Pt2HfSi (Cmcm)
functional: r2SCAN
unit cell volume (Z = 4): 254.2 Å³

NaRu2Si2 (I4/mmm)
functional: r2SCAN
unit cell volume (10 atoms): 163.9 Å³

Pb2PtBr6 (P21/c)
functional: r2SCAN+rVV10
unit cell volume (Z = 2): 526.0 Å³
volume per atom: 29.22 Å³

strontium diiodide (SrI2) (Pnma)
functional: r2SCAN+rVV10
unit cell volume: 550.2 Å³
number of formula units Z: 4

cobalt monoselenide (CoSe) (P63/mmc)
functional: PBEsol
unit cell volume (4 atoms): 55.77 Å³
volume per atom: 13.94 Å³

carborundum (SiC) (P3m1)
functional: GFN1-xTB (tight binding)
unit cell volume (6 atoms): 70.90 Å³

Ta2VSi6 (C222)
functional: PBEsol
unit cell volume: 247.8 Å³
number of formula units Z: 2

AgCuAl2Te4 (I-4)
functional: r2SCAN+rVV10
unit cell volume (Z = 2): 457.3 Å³
volume per atom: 28.58 Å³